First-principles data

Compound & Symmetry & System & Theory & Remark & Result \\
\hline
C$_{8}$H$_{4}$O$_{4}$Sn & C2 & n-type conduction & HSE06 with spin–orbit coupling & - & absolute Seebeck coefficient S(T = 600 K) at doping level N = 1e+18 cm⁻³ -707 μV K⁻¹; absolute Seebeck coefficient S(T = 600 K) at doping level N = 1e+19 cm⁻³ -508 μV K⁻¹; absolute Seebeck coefficient S(T = 600 K) at doping level N = 1e+20 cm⁻³ -310 μV K⁻¹; absolute Seebeck coefficient S(T = 600 K) at doping level N = 1e+21 cm⁻³ -114 μV K⁻¹ \\
ScCo$_{4}$In & F$\bar{4}$3m & - & r²SCAN & - & Re ε$_{r}$ at 633 nm wavelength -4.7; imaginary part of the relative permittivity at 633 nm 24 \\
amorphous Ga95Zn5 oxide & - & - & r2SCAN+rVV10 & a learned potential made the glass & constant-volume specific heat (harmonic approximation, 500 K) 0.586 J g⁻¹ K⁻¹; constant-volume specific heat (harmonic approximation, 600 K) 0.607 J g⁻¹ K⁻¹ \\
Bi$_{2}$Si$_{3}$O$_{9}$ & P6$_{3}$/m & - & r²SCAN & without LO-TO splitting & highest phonon wavenumber at q = 0 (without LO–TO splitting) 1078 cm^-1 \\
Y2C on GaN(000-1) & - & - & r2SCAN with HSE06 band edges & this method failed its lab check & n-type Schottky barrier height 0.54 eV; p-type Schottky barrier height 2.61 eV \\
ordered CdSe$_{0.25}$Te$_{0.75}$ & Pc & Bi$_{Te}$ center (site 2 of 3), on 1 of 12 sublattice sites & HSE06 & - & calculated electronic gap between occupied and empty levels 0.000 eV \\
Zr2(PO4)2(SO4) & Cc & - & r²SCAN & - & wavenumber of the most intense infrared band 1008 cm^-1; integrated molar absorption coefficient of the strongest IR band 3118 km/mol; total IR intensity 21799 km/mol; ω$_{LO}$,max 1272 cm^-1 \\
Ba$_{2}$PbCaSe$_{3}$S & P1 & - & HSE06 & - & calculated VBM–CBM gap 2.7 eV \\
Zn$_{3}$GaAl$_{12}$ & P4/mmm & - & r²SCAN & - & interband imaginary permittivity ε″ at 0.5 eV 125; interband imaginary permittivity ε″ at 0.75 eV 84; interband imaginary permittivity ε″ at 1 eV 30; interband imaginary permittivity ε″ at 1.25 eV 16; interband imaginary permittivity ε″ at 1.5 eV 15; interband imaginary permittivity ε″ at 2 eV 37 \\
Cs$_{2}$CN$_{2}$ & Immm & - & r2SCAN+rVV10 shifted to the HSE06 gap & - & refractive index at 589 nm for light polarized along a 1.63; index of refraction for b-polarized light (589 nm) 1.96; refractive index for 589 nm light polarised parallel to the c-axis 1.63 \\
CsZnAs & P6$_{3}$/mmc & - & PET-OMat-S (machine-learned potential) & - & bulk elastic modulus 26 GPa \\
V$_{3}$O$_{5}$F$_{3}$ & Cc & - & r2SCAN+U & - & magnetic moment 0.2 μB/atom \\
SrFeP$_{2}$O$_{7}$ & P2$_{1}$/c & temp. 300 K & r2SCAN+U & - & lattice contribution to the thermal conductivity 2.2 W/(m K); isotopically pure lattice thermal conductivity 2.2 W/(m K); lattice thermal conductivity κ$_{L}$ for 100 nm grains 1.8 W/(m K); lattice thermal diffusivity α$_{L}$ 1.0 mm²/s; constant-volume volumetric heat capacity ρc_v 2.16 MJ/(m³ K); heat-capacity-weighted phonon–phonon linewidth in per cent of frequency 2.1 \\
KRbLaBiSe$_{4}$ & P2/m & - & GGA-PBEsol & - & heat of formation -1.3 eV per atom \\
LaYSc$_{2}$S$_{4}$ & P2/m & - & r²SCAN & - & colour parameter L* 80; color coordinate a* 3; color parameter b* 43; chroma C* 43 \\
YIn$_{4}$O$_{6}$ & I4/mmm & spin-orbit: if heavy & anisotropic Eliashberg theory in r2SCAN & - & r2SCAN superconducting critical temperature from the anisotropic Eliashberg equations with any spin–orbit coupling (SOC) correction applied 0.2 K \\
C$_{10}$H$_{12}$CuN$_{8}$O & P$\bar{1}$ & - & r2SCAN+rVV10 & - & energy above the convex hull 299 meV/atom; cohesion energy 4.68 eV per atom; crystallographic density D$_{x}$ 1.71 g cm⁻³ \\
BaNi$_{2}$Bi$_{2}$ & C2/m & - & r²SCAN & - & elastic constant C$_{46}$ 5.8 GPa \\
C$_{10}$H$_{8}$N$_{4}$O$_{14}$SYb$_{2}$ & C2/c & - & r2SCAN+rVV10 & - & nearest-neighbour Yb–O distance 2.24 Å \\
KBS4O12Cl4 & Cc & - & r²SCAN & has imaginary modes; without LO-TO splitting & highest phonon wavenumber at q = 0 (without LO–TO splitting) 1414 cm^-1 \\
C$_{8}$H$_{9}$NOS & P$\bar{1}$ & - & r2SCAN+rVV10 & - & number of electrons in occupied 2p states per C atom 2.7; centroid of the occupied C 2p PDOS (E$_{VBM}$ = 0) -4.91 eV; number of electrons in occupied 1s states per H atom 0.7; centroid of the occupied H 1s PDOS (E$_{VBM}$ = 0) -5.82 eV; number of electrons in occupied 2p states per O atom 4.0; centroid of the occupied O 2p PDOS (E$_{VBM}$ = 0) -5.04 eV \\
Al$_{2}$WO$_{6}$ & P$\bar{3}$1m & (0001)-plane biaxial strain: -3.6%, cell clamped out of plane & r2SCAN+D3(BJ)-ATM & - & ε$_{s}$ 18 \\
cassiterite (stannic oxide) & - & K$_{Sn}$ center & HSE06 & further charges may be stable & (0/−1) level relative to the valence band maximum 1.05 eV; (0/−1) level's depth below the conduction band minimum 1.79 eV; (−1/−2) level relative to the valence band maximum 1.61 eV; (−1/−2) level's depth below the conduction band minimum 1.23 eV; (−2/−3) level relative to the valence band maximum 1.76 eV; (−2/−3) level's depth below the conduction band minimum 1.08 eV \\
DyCuW$_{2}$O$_{8}$ & P$\bar{1}$ & (001) surface plane, terminated by half a layer of Cu over O, from the bulk band edges & r²SCAN & 4f levels left out & surface ionization potential (IP) 6.2 eV \\